Calculated properties

According to DFT-r2SCAN, HfO4Zr (P2_1) has an energy of the self-trapped electron level below the conduction band edge of 1.13 eV, an electron self-trapping energy of 0.38 eV and a self-trapping energy of a metal- or metalloid-centered electron polaron of 0.38 eV.
According to r2SCAN+rVV10, O4Y2 (C2/m) has an energy of the self-trapped electron level below the conduction band edge of 4.41 eV, an electron self-trapping energy of 2.81 eV and a self-trapping energy of a metal- or metalloid-centered electron polaron of 0.00 eV.